Calculated properties

Ca2Ti3O8 (C2/m) by DFT-r2SCAN → phonon contribution to the Helmholtz free energy (T = 50 K) 69 meV/atom, phonon contribution to the Helmholtz free energy (T = 100 K) 68 meV/atom, phonon contribution to the Helmholtz free energy (T = 200 K) 60 meV/atom, phonon contribution to the Helmholtz free energy (T = 298 K) 46 meV/atom, phonon contribution to the Helmholtz free energy (T = 600 K) -35 meV/atom, phonon contribution to the Helmholtz free energy (T = 1000 K) -197 meV/atom
Ba2InO3Cl (P4/nmm) by DFT-r2SCAN → phonon contribution to the Helmholtz free energy (T = 50 K) 39 meV/atom, phonon contribution to the Helmholtz free energy (T = 100 K) 36 meV/atom, phonon contribution to the Helmholtz free energy (T = 200 K) 18 meV/atom, phonon contribution to the Helmholtz free energy (T = 298 K) -10 meV/atom, phonon contribution to the Helmholtz free energy (T = 600 K) -136 meV/atom, phonon contribution to the Helmholtz free energy (T = 1000 K) -361 meV/atom
CuGeLa$_3$S$_7$ (P6$_3$) by DFT-r2SCAN → phonon contribution to the Helmholtz free energy (T = 50 K) 36 meV/atom, phonon contribution to the Helmholtz free energy (T = 100 K) 32 meV/atom, phonon contribution to the Helmholtz free energy (T = 200 K) 15 meV/atom, phonon contribution to the Helmholtz free energy (T = 298 K) -13 meV/atom, phonon contribution to the Helmholtz free energy (T = 600 K) -139 meV/atom, phonon contribution to the Helmholtz free energy (T = 1000 K) -366 meV/atom
β-In$_2$S$_3$ by DFT-r2SCAN → phonon contribution to the Helmholtz free energy (T = 50 K) 35 meV/atom, phonon contribution to the Helmholtz free energy (T = 100 K) 31 meV/atom, phonon contribution to the Helmholtz free energy (T = 200 K) 12 meV/atom, phonon contribution to the Helmholtz free energy (T = 298 K) -16 meV/atom, phonon contribution to the Helmholtz free energy (T = 600 K) -146 meV/atom, phonon contribution to the Helmholtz free energy (T = 1000 K) -377 meV/atom
Cl$_2$Cu$_2$O$_5$Te$_2$ (P$\bar{4}$) by DFT-r2SCAN → phonon contribution to the Helmholtz free energy (T = 50 K) 54 meV/atom, phonon contribution to the Helmholtz free energy (T = 100 K) 51 meV/atom, phonon contribution to the Helmholtz free energy (T = 200 K) 36 meV/atom, phonon contribution to the Helmholtz free energy (T = 298 K) 12 meV/atom, phonon contribution to the Helmholtz free energy (T = 600 K) -97 meV/atom, phonon contribution to the Helmholtz free energy (T = 1000 K) -300 meV/atom
O$_7$Tm$_2$V$_2$ pyrochlore by r2SCAN+U → phonon contribution to the Helmholtz free energy (T = 50 K) 62 meV/atom, phonon contribution to the Helmholtz free energy (T = 100 K) 60 meV/atom, phonon contribution to the Helmholtz free energy (T = 200 K) 49 meV/atom, phonon contribution to the Helmholtz free energy (T = 298 K) 31 meV/atom, phonon contribution to the Helmholtz free energy (T = 600 K) -63 meV/atom, phonon contribution to the Helmholtz free energy (T = 1000 K) -243 meV/atom
Cu$_2$MgNd$_2$ (P4/mbm) by DFT-r2SCAN → phonon contribution to the Helmholtz free energy (T = 50 K) 20 meV/atom, phonon contribution to the Helmholtz free energy (T = 100 K) 14 meV/atom, phonon contribution to the Helmholtz free energy (T = 200 K) -13 meV/atom, phonon contribution to the Helmholtz free energy (T = 298 K) -52 meV/atom, phonon contribution to the Helmholtz free energy (T = 600 K) -214 meV/atom, phonon contribution to the Helmholtz free energy (T = 1000 K) -490 meV/atom
ClO$_3$RbU (P2$_1$/m) by DFT-r2SCAN → phonon contribution to the Helmholtz free energy (T = 50 K) 47 meV/atom, phonon contribution to the Helmholtz free energy (T = 100 K) 43 meV/atom, phonon contribution to the Helmholtz free energy (T = 200 K) 24 meV/atom, phonon contribution to the Helmholtz free energy (T = 298 K) -5 meV/atom, phonon contribution to the Helmholtz free energy (T = 600 K) -130 meV/atom, phonon contribution to the Helmholtz free energy (T = 1000 K) -354 meV/atom
BaCa$_2$SrTe$_4$ (P2/m) by r2SCAN+rVV10 → phonon contribution to the Helmholtz free energy (T = 50 K) 19 meV/atom, phonon contribution to the Helmholtz free energy (T = 100 K) 12 meV/atom, phonon contribution to the Helmholtz free energy (T = 200 K) -16 meV/atom, phonon contribution to the Helmholtz free energy (T = 298 K) -57 meV/atom, phonon contribution to the Helmholtz free energy (T = 600 K) -224 meV/atom, phonon contribution to the Helmholtz free energy (T = 1000 K) -505 meV/atom
NiPt$_3$Si$_4$ (P2$_1$/m) by DFT-r2SCAN → phonon contribution to the Helmholtz free energy (T = 50 K) 40 meV/atom, phonon contribution to the Helmholtz free energy (T = 100 K) 37 meV/atom, phonon contribution to the Helmholtz free energy (T = 200 K) 21 meV/atom, phonon contribution to the Helmholtz free energy (T = 298 K) -5 meV/atom, phonon contribution to the Helmholtz free energy (T = 600 K) -124 meV/atom, phonon contribution to the Helmholtz free energy (T = 1000 K) -342 meV/atom
Ga$_3$In$_2$La$_3$O$_{12}$ (Ia$\bar{3}$d) by DFT-r2SCAN → phonon contribution to the Helmholtz free energy (T = 50 K) 61 meV/atom, phonon contribution to the Helmholtz free energy (T = 100 K) 59 meV/atom, phonon contribution to the Helmholtz free energy (T = 200 K) 49 meV/atom, phonon contribution to the Helmholtz free energy (T = 298 K) 31 meV/atom, phonon contribution to the Helmholtz free energy (T = 600 K) -60 meV/atom, phonon contribution to the Helmholtz free energy (T = 1000 K) -238 meV/atom
CrRh$_3$ (Pm$\bar{3}$m) by DFT-r2SCAN → phonon contribution to the Helmholtz free energy (T = 50 K) 33 meV/atom, phonon contribution to the Helmholtz free energy (T = 100 K) 31 meV/atom, phonon contribution to the Helmholtz free energy (T = 200 K) 15 meV/atom, phonon contribution to the Helmholtz free energy (T = 298 K) -11 meV/atom, phonon contribution to the Helmholtz free energy (T = 600 K) -135 meV/atom, phonon contribution to the Helmholtz free energy (T = 1000 K) -359 meV/atom
AlLa$_2$O$_6$Sc (P2$_1$/c) by DFT-r2SCAN → phonon contribution to the Helmholtz free energy (T = 50 K) 64 meV/atom, phonon contribution to the Helmholtz free energy (T = 100 K) 62 meV/atom, phonon contribution to the Helmholtz free energy (T = 200 K) 53 meV/atom, phonon contribution to the Helmholtz free energy (T = 298 K) 36 meV/atom, phonon contribution to the Helmholtz free energy (T = 600 K) -51 meV/atom, phonon contribution to the Helmholtz free energy (T = 1000 K) -223 meV/atom
Na2Ba2UO2S4 (P-1) by DFT-r2SCAN → phonon contribution to the Helmholtz free energy (T = 50 K) 36 meV/atom, phonon contribution to the Helmholtz free energy (T = 100 K) 32 meV/atom, phonon contribution to the Helmholtz free energy (T = 200 K) 13 meV/atom, phonon contribution to the Helmholtz free energy (T = 298 K) -17 meV/atom, phonon contribution to the Helmholtz free energy (T = 600 K) -149 meV/atom, phonon contribution to the Helmholtz free energy (T = 1000 K) -383 meV/atom
AsNaSr (P$\bar{6}$2m) by r2SCAN+rVV10 → phonon contribution to the Helmholtz free energy (T = 50 K) 24 meV/atom, phonon contribution to the Helmholtz free energy (T = 100 K) 20 meV/atom, phonon contribution to the Helmholtz free energy (T = 200 K) -3 meV/atom, phonon contribution to the Helmholtz free energy (T = 298 K) -37 meV/atom, phonon contribution to the Helmholtz free energy (T = 600 K) -185 meV/atom, phonon contribution to the Helmholtz free energy (T = 1000 K) -442 meV/atom
BaF$_5$Mn (P2$_1$2$_1$2$_1$) by r2SCAN+U → phonon contribution to the Helmholtz free energy (T = 50 K) 47 meV/atom, phonon contribution to the Helmholtz free energy (T = 100 K) 44 meV/atom, phonon contribution to the Helmholtz free energy (T = 200 K) 29 meV/atom, phonon contribution to the Helmholtz free energy (T = 298 K) 5 meV/atom, phonon contribution to the Helmholtz free energy (T = 600 K) -108 meV/atom, phonon contribution to the Helmholtz free energy (T = 1000 K) -315 meV/atom